DFT results

SrLa2In3 in P4/mmm by DFT (r2SCAN) → absolute value of the nuclear quadrupole coupling constant of lanthanum 18.0 MHz, max. NQR freq. (La) 3.85 MHz
HfVCu$_2$Ge$_4$ in P4mm by DFT (r2SCAN) → absolute value of the nuclear quadrupole coupling constant of vanadium 3.09 MHz, max. NQR freq. (V) 0.661 MHz, main component V$_{zz}$ of the EFG tensor at Cu 1.75 ×10²¹ V/m², η$_Q$(Cu) 0.11, absolute value of the nuclear quadrupole coupling constant of copper 9.31 MHz, max. NQR freq. (Cu) 4.66 MHz
K$_2$NaUCl$_6$ in P2$_1$/c by r2SCAN+U → absolute value of the nuclear quadrupole coupling constant of sodium 0.277 MHz, max. NQR freq. (Na) 0.146 MHz
NiPt$_3$Cu$_2$ in P4/mmm by DFT (r2SCAN) → absolute value of the nuclear quadrupole coupling constant of copper 2.80 MHz, max. NQR freq. (Cu) 1.40 MHz
Cr$_2$ZrO$_7$ in Pnnm by r2SCAN+U → absolute value of the nuclear quadrupole coupling constant of zirconium 2.11 MHz, max. NQR freq. (Zr) 0.588 MHz
SrCuAu$_{11}$ in C2/m by DFT (r2SCAN) → absolute value of the nuclear quadrupole coupling constant of copper 15.8 MHz, max. NQR freq. (Cu) 8.64 MHz
BaMg$_2$In$_3$ in Cmcm by DFT (r2SCAN) → absolute value of the nuclear quadrupole coupling constant of magnesium 2.23 MHz, max. NQR freq. (Mg) 0.637 MHz
K3(B12H12)Br in R-3m by DFT (r2SCAN) → absolute value of the nuclear quadrupole coupling constant of bromine 14.0 MHz, max. NQR freq. (Br) 7.02 MHz
monoclinic RbSrVSe₄ in P2₁/m, No. 11 by r2SCAN+rVV10 → absolute value of the nuclear quadrupole coupling constant of strontium 27.6 MHz, max. NQR freq. (Sr) 4.41 MHz, main component V$_{zz}$ of the EFG tensor at V -1.39 ×10²¹ V/m², η$_Q$(V) 0.53, absolute value of the nuclear quadrupole coupling constant of vanadium 1.75 MHz, max. NQR freq. (V) 0.363 MHz
K2YbMoO4(PO4) in Ibca by DFT (r2SCAN) → absolute value of the nuclear quadrupole coupling constant of molybdenum 1.69 MHz, max. NQR freq. (Mo) 0.466 MHz, main component V$_{zz}$ of the EFG tensor at P 1.74 ×10²¹ V/m², η$_Q$(P) 0.09
CaMn2Al10 in Cmcm by DFT (r2SCAN) → absolute value of the nuclear quadrupole coupling constant of manganese 9.51 MHz, max. NQR freq. (Mn) 2.60 MHz